Calculated properties

Ba₃Zn₂Pb₂Ge₂ [Cm]; DFT-PBEsol; unit cell volume (18 atoms) 539.7 Å³
RuCoNiAl6 [P3m1]; DFT (r2SCAN); volume of the conventional unit cell (9 atoms) 138.6 Å³
Rh₇Tl [Fm3̄m]; DFT (r2SCAN); volume of the unit cell 467.0 Å³; number of atoms in the cell 32; volume per atom 14.59 Å³
Ga₄PAs₃ [Pmm2]; AM05; volume of the conventional unit cell (8 atoms) 176.7 Å³
Zr₄MoGe₃ [I4/mcm]; DFT (r2SCAN); cell volume (Z = 4) 591.0 Å³; volume per atom 18.47 Å³
Nb2RuAl3 [R-3m]; LAK; volume of the unit cell (hexagonal axes) 285.9 Å³; number of atoms in the cell 18; volume per atom 15.88 Å³
TaTiSi₂ [Cmmm]; PET-OMAD-S (machine-learned potential); volume of the conventional unit cell 119.8 Å³; number of atoms in the cell 8
IrGe [Pnma]; PET-MAD (a learned potential that was trained on r2SCAN), at its own relaxed structure and not DFT's; unit cell volume 125.7 Å³; number of atoms in the cell 8
molybdenum diphosphide (MoP₂) [Cmc2₁]; DFT-PBEsol; volume of the unit cell 172.4 Å³; number of formula units Z 4
BaCu₂Zn₃ [Cmcm]; DFT (r2SCAN); unit cell volume 443.8 Å³; number of formula units Z 4; volume per atom 18.49 Å³
Hf₂TiS₂Se₄ [C2/m]; rVV10; unit-cell volume 428.0 Å³; number of atoms in the cell 18; volume per atom 23.78 Å³
cesium hexafluorovanadate(V) (CsVF₆) [R3̄]; DFT (r2SCAN); conventional cell volume (hexagonal axes, 24 atoms) 407.5 Å³
Ni₄Al [I4/m]; DFT (r2SCAN); volume of the unit cell 108.6 Å³; number of formula units Z 2
LuOBr [R-3m]; r2SCAN+rVV10; cell volume V (hexagonal axes, 18 atoms) 352.8 Å³
fct iron platinum; MEAM (force field); unit-cell volume (Z = 1) 26.67 Å³
aluminum phosphide (AlP) [P6̄m2]; BLYP; unit-cell volume (Z = 1) 36.54 Å³
PbMgSc₂O₅ [Cmcm]; DFT-PBEsol; volume of the conventional unit cell (36 atoms) 435.2 Å³; volume per atom 12.09 Å³
MnCoIrSn [Pmmm]; DFT (LDA); cell volume V 55.28 Å³; number of atoms in the cell 4
KSn₂Sb₂ [R3̄m]; DFT (r2SCAN); volume of the unit cell (hexagonal axes, Z = 3) 509.4 Å³
bertrandite Be₄Si₂O₇(OH)₂; hybrid DFT (HSE06); unit cell volume 610.6 Å³; number of formula units Z 4
SrRuP [P4/nmm]; SevenNet-0 (machine-learned potential); unit cell volume (Z = 2) 151.9 Å³
Ra₂CdSb₂ [Ibam]; r2SCAN+rVV10; cell volume (Z = 4) 802.6 Å³; volume per atom 40.13 Å³
Sc₅Ir₄Cu [P4/mmm]; DFT (r2SCAN); unit cell volume (Z = 1) 166.8 Å³; volume per atom 16.68 Å³
BaCdS₂ [Pmc2₁]; r2SCAN+rVV10; cell volume (Z = 4) 438.2 Å³; volume per atom 27.39 Å³